First-principles data

[r2SCAN + spin-orbit coupling] ScZr2Co3 (P4/mmm): magnetic hardness parameter = 1.20, upper bound on (BH)_max = 14 kJ/m³, spin contribution to the magnetization = 0.26 T
[r2SCAN + spin-orbit coupling] FePd6Cu5 (Cmmm): magnetic hardness parameter = 0.86, upper bound on (BH)_max = 20 kJ/m³, spin contribution to the magnetization = 0.32 T
[r2SCAN + spin-orbit coupling] NiPt3 (Cmmm): magnetic hardness parameter = 3.29, upper bound on (BH)_max = 22 kJ/m³, spin contribution to the magnetization = 0.33 T
[r2SCAN + spin-orbit coupling] MnAu3 (Pmmn): magnetic hardness parameter = 0.85, upper bound on (BH)_max = 117 kJ/m³, spin contribution to the magnetization = 0.77 T